{"formula": "SrSnS3", "sg": "Pnma", "xc": "r2SCAN", "cell volume V [Å³]": 477.2, "number of formula units Z": 4}
{"formula": "Ge(NH₃)₂F₄", "sg": "#14", "xc": "r²SCAN+rVV10", "cell volume V (Z = 2) [Å³]": 233.2}
{"formula": "Tl₄UO₅", "sg": "#87", "xc": "r2SCAN", "cell volume V (20 atoms) [Å³]": 393.4, "volume per atom [Å³]": 19.67}
{"formula": "TiSiO₄", "sg": "#216", "xc": "PET-OMAD-S (machine-learned potential)", "cell volume V (24 atoms) [Å³]": 493.3, "volume per atom [Å³]": 20.55}
{"formula": "BaIrPtS4O2", "sg": "C2", "xc": "PBEsol", "cell volume V [Å³]": 360.7, "number of atoms in the cell": 18}
{"formula": "TiMoRu₃Co₃", "sg": "#115", "xc": "r2SCAN", "cell volume V [Å³]": 101.2, "number of formula units Z": 1}
{"formula": "ZrWMo2N4", "sg": "P2/m", "xc": "PBEsol", "cell volume V (8 atoms) [Å³]": 82.73, "volume per atom [Å³]": 10.34}
{"formula": "BaBeSiO₄", "sg": "#8", "xc": "HSE06", "cell volume V (Z = 2) [Å³]": 191.2, "volume per atom [Å³]": 13.66}
{"formula": "Ti2Co3Ga", "sg": "R-3m", "xc": "PBEsol", "cell volume V (hexagonal axes) [Å³]": 222.9, "number of formula units Z": 3}
{"formula": "PbZnTe₂", "sg": "#8", "xc": "rVV10", "cell volume V [Å³]": 284.8, "number of formula units Z": 2}
{"formula": "Ta₂O₅", "sg": "#25", "xc": "MACE-MPA-0 (machine-learned potential)", "remark": "doubtful", "cell volume V (14 atoms) [Å³]": 178.9, "volume per atom [Å³]": 12.78}
{"formula": "Nb₈Ga", "sg": "#139", "xc": "PET-OMAD-S (machine-learned potential)", "cell volume V [Å³]": 311.9, "number of atoms in the cell": 18, "volume per atom [Å³]": 17.33}
{"formula": "MgRh₂NiC", "sg": "#123", "xc": "HSE06", "cell volume V (5 atoms) [Å³]": 60.76, "volume per atom [Å³]": 12.15}
{"formula": "Ca₂Ga₂Te", "sg": "#166", "xc": "r2SCAN", "cell volume V (hexagonal axes) [Å³]": 398.7, "number of formula units Z": 3}
{"formula": "Hf₂CrB₆", "sg": "#191", "xc": "PBEsol", "cell volume V (Z = 1) [Å³]": 81.96}
{"formula": "WP", "sg": "#109", "xc": "TPSS", "cell volume V (Z = 4) [Å³]": 115.5, "volume per atom [Å³]": 14.44}
{"formula": "Ti₈CN₃", "sg": "#21", "xc": "LDA", "cell volume V [Å³]": 294.2, "number of formula units Z": 2, "volume per atom [Å³]": 12.26}
{"formula": "Cd₂Hg₃ZnTe₆", "sg": "#8", "xc": "LDA", "cell volume V [Å³]": 774.2, "number of atoms in the cell": 24, "volume per atom [Å³]": 32.26}
{"formula": "orthorhombic CuFe₂S₃", "xc": "vdW-DF2", "cell volume V (24 atoms) [Å³]": 476.9, "volume per atom [Å³]": 19.87}
{"formula": "Cs₄RhO₄", "sg": "#12", "xc": "MACE-MPA-0 (machine-learned potential)", "cell volume V (18 atoms) [Å³]": 466.4}
{"formula": "LiGaS₂", "sg": "#156", "xc": "PBE", "cell volume V (Z = 1) [Å³]": 82.30}
{"formula": "MnOs₄Co₂Pd", "sg": "#139", "xc": "r2SCAN", "remark": "doubtful: it relaxed to a cell whose proportions differ from the given one's by over 8%", "cell volume V (Z = 2) [Å³]": 214.4}
{"formula": "BiSbO3", "sg": "P21", "xc": "PBEsol", "cell volume V [Å³]": 315.8, "number of formula units Z": 4}
{"formula": "MgLiCuSnSe₄", "sg": "#82", "xc": "PBEsol", "cell volume V [Å³]": 388.2, "number of atoms in the cell": 16}